Simulation summary

TiTaFe6 [R-3m] | r²SCAN | unit-cell volume (hexagonal axes) 946.8 Å³ | number of atoms in the cell 72
Sn5Si3 [Amm2] | GGA-PBEsol | unit-cell volume 459.2 Å³ | number of atoms in the cell 16 | volume per atom 28.70 Å³
La2AgSi [Pmmm] | MACE-MPA-0 (machine-learned potential) (remark: doubtful: it relaxed to a cell whose proportions differ from the given one's by over 8%) | unit-cell volume 107.8 Å³ | number of formula units Z 1 | volume per atom 26.95 Å³
VO [P63/mmc] | r²SCAN | unit-cell volume (4 atoms) 42.24 Å³ | volume per atom 10.56 Å³
NaAlSe2 [C2/m] | r²SCAN | unit-cell volume (Z = 4) 495.6 Å³
CaMgCo3O8 [Cm] | r²SCAN | unit-cell volume 269.7 Å³ | number of formula units Z 2
LaAlSc2O6 [P4/mmm] | SevenNet-0 (machine-learned potential) | unit-cell volume (10 atoms) 135.4 Å³
SrClI [Pnma] | r2SCAN+rVV10 | unit-cell volume 366.7 Å³ | number of formula units Z 4
Eu2Co3O8 [C2/m] | r2SCAN+U | unit-cell volume 296.7 Å³ | number of formula units Z 2
ZrTi5N4 [C2/m] | revTPSS | unit-cell volume 237.2 Å³ | number of atoms in the cell 20
AgIn [Pm-3m] | GGA-PBEsol | unit-cell volume 40.24 Å³ | number of formula units Z 1
TaNbS5 [Cmcm] | GGA-PBE | unit-cell volume 965.0 Å³ | number of atoms in the cell 28
MnIF7 [P4/nmm] | r²SCAN | unit-cell volume (18 atoms) 257.0 Å³
La4SnSb2Te [I-4m2] | r2SCAN+rVV10 | unit-cell volume 555.5 Å³ | number of atoms in the cell 16 | volume per atom 34.72 Å³
CaTiO3 [R-3] | GGA-PBEsol | unit-cell volume (hexagonal axes, Z = 6) 358.4 Å³
lanarkite-type Pb2MoO5 | GGA-PBEsol | unit-cell volume 552.3 Å³ | number of atoms in the cell 32 | volume per atom 17.26 Å³